DFT results

AlSiCN in R3m, no. 160 by HSE → heat of formation -0.84 eV/atom
Li3PbMnO6 in P1 by r²SCAN → n-type DOS effective mass 12 m₀, N$_{c}$ at 300 K 1.1e+21 cm^-3, energy separation to the next conduction band of the same spin 1.16 eV, effective hole mass 6.2 m₀, effective hole mass for density of states calculations 10 m₀, valence band effective density of states N$_{v}$ at 300 K 7.9e+20 cm^-3
Ba$_{2}$Ca$_{3}$Sb$_{4}$ in P2$_{1}$/c, no. 14 by r2SCAN+rVV10 → energy offset between the first and second valence bands 0.00 eV
CaCo$_{2}$SbN in Cmcm, no. 63 by r²SCAN (remark: metallic, and in good metals electrons carry most of the heat) → bulk-to-shear modulus ratio 1.92, v$_{l}$ 4.94 km s⁻¹, shear-wave speed c$_{s}$ 2.74 km s⁻¹, Debye velocity 3.05 km s⁻¹, T$_{Debye}$ 364 K, κ$_{L}$,min 0.93 W m-1 K-1
NaGaGe in P6$_{3}$/mmc, no. 194, same cell size and shape as NaGaSi by TASK → calculated direct gap E$_{g}$,dir 1.118 eV
Ag5H4F in C2/m by HSE → calculated bandgap energy 0.00 eV
Sc2ZrAg in P4/mmm, (102) surface by r²SCAN → E$_{surf}$ 1.34 J/m^2
Ni$_{6}$SiAs in P4/mmm, no. 123 by HISS → lowest zone-centre optic mode frequency (negative when imaginary) 119.2 cm^-1
amorphous SiYO$_{x}$N$_{y}$ (Si:Y = 85:15, O:N = 74:26) by a learned potential → ρ 2.924 g/cc, number density 74.888 atoms/nm³, average cation coordination number 4.324
K2PbO3 in Cmc21 by r²SCAN → Fröhlich polaron constant α of conduction electrons 2.25, electron polaron binding energy E$_{p}$ 103 meV, polaron effective mass m*$_{p}$ (electron) 0.79 m₀, hole Fröhlich coupling constant 9.41, effective LO phonon energy ħω_LO 45 meV
La$_{2}$Co$_{3}$Sn in R$\bar{3}$m, no. 166 by r2SCAN + spin-orbit coupling → μ₀M_spin 0.36 T
SrGa2TiO6 in C2/c by r2SCAN shifted to the HSE06 gap → refractive index at 589 nm normal to the bc plane 1.81, n$_{b}$(589 nm) 1.84, index of refraction along c at a wavelength of 589 nm 1.90
LaIn2Bi in P4/mmm by r2SCAN+rVV10 → unscreened Drude ħω_p 6.25 eV, smallest principal value of unscreened ħω_p 5.95 eV, lowest plasmon excitation energy 10.89 eV, −Re(ε)/Im(ε) at a wavelength of 633 nm 0.96, solar absorptivity of the opaque material 28 %, light transmittance τ$_{v}$ of a 10 nm layer 27 %
SrPd3Si in P4/nmm by r²SCAN → reflectance at a wavelength of 450 nm 47 %, reflectance at a wavelength of 550 nm 59 %, reflectance at a wavelength of 633 nm 57 %, reflectance at a wavelength of 650 nm 57 %
(201)-oriented Ca$_{2}$GeB$_{2}$O$_{7}$ surface in P$\bar{4}$2$_{1}$m, no. 113, terminated by O over O, O and B, from the bulk band edges by HSE → surface EA 1.11 eV
Mg$_{3}$BN$_{3}$ in P4/mmm, no. 123 by vdW-DF-cx → lowest zone-centre optic mode frequency (negative when imaginary) 145.6 cm^-1
ordered Ba$_{0.5}$Ca$_{0.5}$Pd$_{2}$ in F$\bar{4}$3m, no. 216 by r²SCAN → average partial charge on barium by Bader partitioning 1.13 e, average partial charge on calcium by Bader partitioning 1.39 e, average partial charge on palladium by Bader partitioning -0.63 e
ordered Y$_{2}$Si$_{1.5}$Ge$_{0.5}$O$_{7}$ in Pm, no. 6 by r²SCAN (remark: doubtful) → hole eff. mass (directional harmonic avg.) 4.586 m₀
MgAg$_{2}$GeS$_{4}$ in I$\bar{4}$2m, no. 121 by r²SCAN → heat of formation -0.65 eV/atom
Y$_{5}$Ir$_{2}$Pb in I4/mcm, no. 140 by r²SCAN → single-crystal elastic constant C11 99.3 GPa, single-crystal elastic constant C12 54.8 GPa, single-crystal elastic constant C13 52.3 GPa, single-crystal elastic constant C33 72.6 GPa, single-crystal elastic constant C44 25.4 GPa, single-crystal elastic constant C66 26.9 GPa
RbBiCr$_{4}$O$_{14}$ in P2$_{1}$/c, no. 14, rubidium vacancy, atomic chemical potentials pinned by the products of host decomposition by r2SCAN with HSE06 band edges (remark: further charges may be stable) → formation energy E$_{f}$ of the defect with charge +1 for a Fermi level at the top of the valence band 0.85 eV, formation energy E$_{f}$ of the defect with charge -1 for a Fermi level at the top of the valence band 2.56 eV
Cu$_{2}$GeSSe$_{2}$ in Cmc2$_{1}$, no. 36, under biaxial strain of +1.2% in the (010) plane by MACE-MPA-0 (machine-learned potential) → lowest zone-centre optic mode frequency (negative when imaginary) 47.72 cm^-1
ordered In$_{0.125}$Ga$_{0.625}$Al$_{0.25}$N in P3m1, no. 156, neutral aluminum interstitial, 48-atom supercell, elemental reference states by r2SCAN+D4 → formation enthalpy 5.51 eV
La$_{3}$Ni$_{8}$Au in R3m, no. 160 by r²SCAN → number of 5d electrons per gold atom in filled states 9.6, centre of gravity of the occupied Au 5d states with respect to the Fermi energy -4.75 eV
Tl2CeSb2S6 in C2/m by r²SCAN → r2SCAN E$_{g}$ w/o SOC 0.69 eV
Ta$_{2}$Co$_{7}$ in C2/m, no. 12 by LDA → magnetic moment 0.64 μB/atom
YTi$_{2}$Ge$_{2}$ in I4/mmm, no. 139 by r²SCAN → maximum ρλ over the transport axes 35.4 ×10⁻¹⁶ Ω m²
Cu$_{2}$MnSiS$_{4}$ in Pmn2$_{1}$, no. 31 by r²SCAN → dν/dP of the highest-wavenumber mode 6.5 cm-1/GPa, mode Grüneisen parameter of the highest-frequency phonon 1.03, lowest Grüneisen parameter among modes from 50 cm-1 upward -1.8, bulk modulus B 81 GPa
Ti$_{7}$TaC$_{8}$ in Fm$\bar{3}$m, no. 225 by r²SCAN → single-axis rms displacement u$_{rms}$ (Ti, 298 K) 0.050 Å, single-axis rms displacement u$_{rms}$ (Ta, 298 K) 0.045 Å, single-axis rms displacement u$_{rms}$ (C, 298 K) 0.056 Å
Nb2Ru3 in I4/mmm by r²SCAN → heat of formation -0.19 eV/atom
BaAsS$_{2}$ in C2, no. 5 by r2SCAN+rVV10 → energy offset between the first and second valence bands 0.82 eV
C$_{16}$H$_{20}$CuN$_{14}$ in P$\bar{1}$, no. 2 by r2SCAN+rVV10 → bulk-to-shear modulus ratio 2.69, v$_{l}$ 4.14 km s⁻¹, shear-wave speed c$_{s}$ 2.06 km s⁻¹, Debye velocity 2.32 km s⁻¹, T$_{Debye}$ 335 K, κ$_{L}$,min 1.1 W m-1 K-1